Calculated properties

Formula  Symmetry  Functional  Result
orthorhombic rhodium silicide Rh2Si  Pnma, No. 62  PET-OMAD-S (machine-learned potential)  unit-cell volume (Z = 4) 155.3 Å³; volume per atom 12.94 Å³
MgMnO3 ilmenite  -  r²SCAN+U  unit cell volume (hexagonal axes) 290.1 Å³; number of formula units Z 6